{"compound": "LiO2F", "space_group": "#138", "method": "rev-vdW-DF2", "remark": "doubtful", "unit-cell volume [Å³]": 214.0, "number of atoms in the cell": 16}
{"compound": "intermetallic Hf3Ru2Au4", "space_group": "#139", "method": "DFT-r2SCAN", "conventional cell volume (Z = 2) [Å³]": 315.2}
{"compound": "BiGaTeO6", "space_group": "#149", "method": "DFT-r2SCAN", "volume of the unit cell (9 atoms) [Å³]": 115.6}
{"compound": "intermetallic FeNiAl2", "space_group": "#123", "method": "SevenNet-0 (machine-learned potential)", "unit cell volume [Å³]": 47.42, "number of formula units Z": 1}
{"compound": "indium aluminum antimonide (InAlSb2)", "space_group": "#160", "method": "PET-OMat-S (machine-learned potential)", "cell volume (hexagonal axes) [Å³]": 399.0, "number of formula units Z": 3, "volume per atom [Å³]": 33.25}
{"compound": "Na2O", "space_group": "Fm-3m", "method": "DFT-r2SCAN", "volume of the conventional unit cell (Z = 4) [Å³]": 166.2, "volume per atom [Å³]": 13.85}
{"compound": "potassium iodate (KIO3)", "space_group": "#1", "method": "DFT-r2SCAN", "unit cell volume (Z = 4) [Å³]": 354.8, "volume per atom [Å³]": 17.74}
{"compound": "rock-salt NaBr", "space_group": "Fm-3m", "method": "MACE-MPA-0 (machine-learned potential)", "unit cell volume (Z = 4) [Å³]": 220.7}
{"compound": "Y6InBiO2", "space_group": "Fm-3m", "method": "DFT-r2SCAN", "unit-cell volume [Å³]": 877.2, "number of formula units Z": 4}
{"compound": "intermetallic ReFe2Al3", "space_group": "#10", "method": "DFT-PBEsol", "volume of the unit cell (Z = 1) [Å³]": 74.82}
{"compound": "yttrium indium tungsten nitride (YInW2N6)", "space_group": "#14", "method": "DFT-r2SCAN", "cell volume V [Å³]": 581.2, "number of atoms in the cell": 40}
{"compound": "palladium indium antimonide (Pd4InSb3)", "space_group": "#44", "method": "DFT-r2SCAN", "cell volume (16 atoms) [Å³]": 325.8, "volume per atom [Å³]": 20.36}
{"compound": "ilmenite-type SnMnO3", "method": "DFT-PBEsol", "remark": "not the ground state", "conventional cell volume (hexagonal axes) [Å³]": 359.1, "number of atoms in the cell": 30, "volume per atom [Å³]": 11.97}
{"compound": "cobalt zirconium germanide (Co2ZrGe2)", "space_group": "#69", "method": "DFT-r2SCAN", "conventional cell volume (Z = 4) [Å³]": 287.3}
{"compound": "zirconium trichloride (ZrCl3)", "space_group": "#193", "method": "r2SCAN+rVV10", "unit cell volume [Å³]": 209.7, "number of formula units Z": 2}
{"compound": "MnCuZn2", "space_group": "P4/mmm", "method": "DFT-r2SCAN", "volume of the conventional unit cell (Z = 1) [Å³]": 53.68}
{"compound": "copper zinc germanide (CuZn2Ge)", "space_group": "#25", "method": "DFT (LDA)", "cell volume [Å³]": 56.34, "number of atoms in the cell": 4}
{"compound": "cesium copper sulfide (CsCu3S2)", "space_group": "#12", "method": "DFT (LDA)", "volume of the conventional unit cell [Å³]": 432.7, "number of formula units Z": 4}
{"compound": "intermetallic CuAl5", "space_group": "#10", "method": "DFT-r2SCAN", "volume of the unit cell (6 atoms) [Å³]": 90.44, "volume per atom [Å³]": 15.07}
{"compound": "GaTeCl", "space_group": "Pnnm", "method": "optB86b-vdW", "cell volume [Å³]": 345.7, "number of formula units Z": 4}
{"compound": "antigorite m = 17 (Mg48Si34O85(OH)62)", "method": "r2SCAN0", "volume of the unit cell [Å³]": 2875, "number of formula units Z": 1}
{"compound": "thallium zinc gallium oxide (TlZn3GaO6)", "space_group": "#160", "method": "DFT-r2SCAN", "volume of the conventional unit cell (hexagonal axes, Z = 3) [Å³]": 400.0}
{"compound": "intermetallic Zr2In", "space_group": "#12", "method": "DFT-r2SCAN", "cell volume V [Å³]": 272.6, "number of atoms in the cell": 12}
{"compound": "indium monoselenide (InSe)", "space_group": "#12", "method": "vdW-DF3-opt2", "cell volume [Å³]": 756.7, "number of atoms in the cell": 24}
{"compound": "LuSeF", "space_group": "#129", "method": "DFT-r2SCAN", "unit cell volume (6 atoms) [Å³]": 100.8, "volume per atom [Å³]": 16.80}
{"compound": "intermetallic Ru6CoRhAl8", "space_group": "#65", "method": "PET-OMat-S (machine-learned potential)", "unit cell volume [Å³]": 426.6, "number of atoms in the cell": 32, "volume per atom [Å³]": 13.33}
{"compound": "neptunium rhodium arsenide (NpRh4As3)", "space_group": "#123", "method": "DFT-PBE", "volume of the unit cell (Z = 1) [Å³]": 137.8}
{"compound": "intermetallic Mg2Pd3Sn", "space_group": "#12", "method": "DFT-r2SCAN", "volume of the conventional unit cell (Z = 2) [Å³]": 196.6, "volume per atom [Å³]": 16.39}
{"compound": "zinc metagermanate (ZnGeO3)", "space_group": "#8", "method": "rigid-ion Morse (force field)", "cell volume V [Å³]": 215.5, "number of atoms in the cell": 20, "volume per atom [Å³]": 10.77}
{"compound": "Pb8S3Se3Te2", "space_group": "Pm", "method": "DFT (LDA)", "cell volume [Å³]": 445.0, "number of formula units Z": 1}
{"compound": "Cs2PdS2", "space_group": "Cmc21", "method": "PET-OMAD-S (machine-learned potential)", "unit cell volume [Å³]": 578.2, "number of formula units Z": 4}
{"compound": "yttrium cobalt phosphide (YCo2P2)", "space_group": "#139", "method": "DFT-r2SCAN", "volume of the conventional unit cell (Z = 2) [Å³]": 137.3, "volume per atom [Å³]": 13.73}